Computed values

| Compound | Symmetry | System | Theory | Remark | Theoretical band gap [eV] | expt. |
|---|---|---|---|---|---|---|
| AlGaTe3 | Cc | - | GW (G0W0 from HSE06) | - | 1.42 | - |
| Li2CdGeSe2Te2 | C2 | - | DD-RSH-CAM | - | 2.25 | - |
| Cs2RhSe2 | Immm | - | DFT-HSE06 | - | 1.09 | - |
| K4TeO5 | I4 | - | DFT-HSE06 | - | 3.51 | - |
| Ca5P8 | C2/m | - | DFT-HSE06 | - | 1.88 | - |
| RhRuAl2 | Fm-3m | on the lattice of RhCoAl2 | DFT-PBEsol | - | 0.00 | - |
| GaB3N4 | Imm2 | at 8 GPa | HSE06@PBE | - | 2.17 | - |
| Cs2RbAgCl4 | Cmcm | - | DFT-HSE06 | - | 4.57 | - |
| C12H8AgF3N2O4S | P-1 | - | DFT-HSE06 | - | 3.25 | - |
| LaPt2Cu3 | Cmmm | - | DFT-r2SCAN | - | 0.00 | - |
| NbAu2 | Immm | - | PBEsol+DMFT | - | 0.00 | - |
| Cu2InSbS4 | Cm | - | DFT-HSE06 | - | 1.38 | - |
| palmierite-type Ba3Nb2O8 | R-3m | -1% biaxial strain in the (10-10) plane | DFT-r2SCAN | - | 5.27 | - |
| Sr4SbAsBr2 | I-4m2 | - | LAK | - | 1.51 | - |
| CaCoOS | P6_3mc | - | DFT-HSE06 | - | 3.33 | - |
| Rb3RuCl7 | P4/mbm | - | r2SCAN+rVV10 | - | 0.46 | - |
| BeGeO3 | R-3c | - | DFT-HSE06 | - | 5.23 | - |
| GaAlB2N4 | Amm2 | -2.25% biaxial strain in the (001) plane, other dimensions held | DFT-HSE06 | - | 4.29 | - |
| PdTl2 | I4/mcm | (101) facet, 4.4 Å film | DFT-PBEsol | - | 0.00 | bulk PdTl2 (C16, I4/mcm): band gap 0 eV (a metal, no gap) |
| BaRhAs2 | R-3m | - | PBEsol+DMFT | - | 0.00 | - |
| CsNa3Pb4Br12 | Im-3 | - | r2SCAN+rVV10 | - | 2.85 | - |
| MgLaCuP2 | P3m1 | -0.8% biaxial strain in the (11-20) plane | r2SCANh+SOC | - | 1.18 | - |
| NbAsP | Cm | - | DFT-HSE06 | doubtful: so small a gap may close between the k-points | 0.09 | - |
| Cu2Mo2O5 | R-3m | - | DFT-r2SCAN | - | 0.00 | - |